Computed values

According to HSE06 + spin-orbit coupling, holes in Sc2TeS2 in Immm has a peak thermoelectric power factor per relaxation time at 300 K of 5.8 ×10¹⁰ W/(m K² s), a peak thermoelectric power factor per relaxation time at 600 K of 18 ×10¹⁰ W/(m K² s) and a peak thermoelectric power factor per relaxation time at 900 K of 33 ×10¹⁰ W/(m K² s).

At the r2SCAN + spin-orbit coupling level, holes in BaLaAuSe2S in Cmcm shows a peak thermoelectric power factor per relaxation time at 300 K of 6.3 ×10¹⁰ W/(m K² s), a peak thermoelectric power factor per relaxation time at 600 K of 19 ×10¹⁰ W/(m K² s) and a peak thermoelectric power factor per relaxation time at 900 K of 32 ×10¹⁰ W/(m K² s).

At the HSE06 + spin-orbit coupling level, electrons in In3AsS3 in Cm shows a peak thermoelectric power factor per relaxation time at 300 K of 1.6 ×10¹⁰ W/(m K² s), a peak thermoelectric power factor per relaxation time at 600 K of 4.3 ×10¹⁰ W/(m K² s) and a peak thermoelectric power factor per relaxation time at 900 K of 7.8 ×10¹⁰ W/(m K² s).

According to HSE06 + spin-orbit coupling, holes in Mg6SeS5 in C2/m has a peak thermoelectric power factor per relaxation time at 300 K for a thermopower magnitude of 100 μV/K or more of 17 ×10¹⁰ W/(m K² s).